Formula; Symmetry; Theory; r2SCAN band gap without spin-orbit coupling [eV]; experiment
orthorhombic Li2CdSiO4; Pnma; r²SCAN; 3.51; -
rhombohedral SrIn2SnO6; R3; r²SCAN; 2.06; -
β-CsSb; -; r²SCAN; 0.78; CsSb (P212121): band gap = 0.8 eV
Sr4N2BrCl; R-3m; r²SCAN; 2.25; -
monoclinic CaAl2O4; P2_1; r²SCAN; 4.98; -
monoclinic CaAsP; C2; r²SCAN; 0.67; -
monoclinic ordered Cs0.25K0.25Na0.5I; P2/m; r²SCAN; 4.31; -
orthorhombic TlAgTeO3; Iba2; r²SCAN; 2.59; -